{"compound": "Ti₅C₄O", "space_group": "R3̄m", "method": "r2SCAN", "resistivity at 300 K (a) [μΩ cm]": 87, "resistivity at 300 K (c) [μΩ cm]": 57}
{"compound": "Y2Au3GaAl4", "space_group": "P-4m2", "method": "r2SCAN", "resistivity at 300 K (a) [μΩ cm]": 15, "resistivity at 300 K (c) [μΩ cm]": 32}
{"compound": "Ga₂NiY", "space_group": "Cmcm", "method": "r2SCAN", "resistivity at 300 K (a) [μΩ cm]": 16, "resistivity at 300 K (b) [μΩ cm]": 27, "resistivity at 300 K (c) [μΩ cm]": 34}
{"compound": "HfNi4As2", "space_group": "P42/mnm", "method": "r2SCAN", "resistivity at 300 K (a) [μΩ cm]": 59, "resistivity at 300 K (c) [μΩ cm]": 35}